Simulation summary

r2SCAN+U predicts that PrMnGeO5 (P-1) has a Neel temperature without 4f moments of 20 K, a mean field temperature without 4f moments of 34 K, a Curie Weiss temperature without 4f moments of 25 K, a magnon bandwidth of 7.4 meV, a fastest magnon speed of 0.80 km/s and a slowest magnon speed of 0.38 km/s.